KMnF4·H2O (C2/c, no. 15) by r2SCAN+U → bulk-to-shear modulus ratio 2.28, speed of sound (longitudinal) 3.85 km s⁻¹, speed of sound (transverse waves) 2.03 km s⁻¹, average sound speed v_avg 2.27 km s⁻¹, T_D 296 K, minimum phonon thermal conductivity 0.85 W m⁻¹ K⁻¹
Ca2La3 (R-3m) by r²SCAN → interband contribution to ε_2 at 3 eV 5.4, interband contribution to ε_2 at 5 eV 2.3
orthorhombic V2O5 (Pmmn, no. 59), S incorporated on the O sublattice, 4e site, x = 0.25, y = 0.1, z = 0.49, in the growth limit that most favours the defect by r2SCAN+rVV10 with HSE06 band edges (remark: further charges may be stable) → formation energy E_f of the defect with charge +4 for a Fermi level at the top of the valence band -4.90 eV, formation energy E_f of the defect with charge +3 for a Fermi level at the top of the valence band -2.16 eV, formation energy E_f of the defect with charge +1 for a Fermi level at the top of the valence band 2.57 eV, formation energy E_f of the defect with charge 0 for a Fermi level at the top of the valence band 4.28 eV
CuSnF6 (C2/c, no. 15) by r²SCAN → valence-band effective DOS at 300 K 2.9e+20 cm^-3, spacing between the uppermost valence band and the next one of like spin 0.00 eV, ΔE to VB top of opposite spin 0.83 eV
MnNb (Pm-3m, no. 221) by mBEEF → atomic volume 14 Å³/atom
CrPoI (P-3m1, no. 164) by r²SCAN → μ_0M (r2SCAN) 0.00 T
Ag2MgTiS4 (I-4, no. 82) by r²SCAN → Fröhlich coupling constant α for holes 1.03, binding energy of the hole polaron 41 meV, polaron-renormalized hole effective mass 1.4 mₑ, ⟨ħω_LO⟩ 39 meV
MgCd2ZnSe4 (I-4, no. 82), In incorporated on the Cd sublattice, Wyck. 2b, frac. coords. 0 0 0.5 by HSE06 → transition level ε(+/0) measured from the VBM 2.20 eV, transition level ε(+/0) measured down from the CBM 0.03 eV
Zn3In2F8 (C2/m, no. 12) by r2SCAN+rVV10 → average net Bader charge per Zn atom 1.50 e, average net Bader charge per In atom 0.90 e, average net Bader charge per F atom -0.79 e
Ba2Ca2OSe2F2 (I4/mmm) by r²SCAN → nearest-neighbour bond length d(Ca–O) 2.28 Å, nearest-neighbour bond length d(Ba–F) 2.67 Å, nearest-neighbour bond length d(Ca–Se) 3.02 Å
TiRhSn (Cm) by r²SCAN → Ti RMS displacement per axis at 0 K 0.042 Å, Rh RMS displacement per axis at 0 K 0.035 Å, Sn RMS displacement per axis at 0 K 0.034 Å
Ni5InAl4 (P4/mmm, no. 123) by r²SCAN → ω_p 6.51 eV, root mean square (RMS) electron velocity on the Fermi surface 6.88 ×10⁵ m/s, ρ_0 × λ 8.31 ×10⁻¹⁶ Ω m², minimum plasma frequency 5.75 eV, largest principal value of ω_p 6.86 eV, figure of merit ρλ along the optimal transport axis 7.68 ×10⁻¹⁶ Ω m²
C18H14N2O3 (P-1, no. 2) by r2SCAN+rVV10 shifted to the HSE06 gap → n(589 nm) at 35° from c 1.54, n(589 nm) at 45° from the a axis 2.05, refractive index at 589 nm for light polarized at 43° to b 2.32
SrPd6Pt6 (Immm, no. 71) by r²SCAN → PDOS(E_F) of strontium 4d orbitals per eV per atom of Sr 0.15, PDOS(E_F) of palladium 4d orbitals per eV per atom of Pd 1.08, PDOS(E_F) of platinum 5d orbitals per eV per atom of Pt 1.21
CdInGaSe2Te2 (C2, no. 5) by PBEsol → lowest Γ-point phonon frequency excluding acoustic modes (imaginary reported as negative) 48.08 cm^-1
H2Te2S4 (P1, no. 1) by r2SCAN+rVV10 → E_form 0.0 eV per atom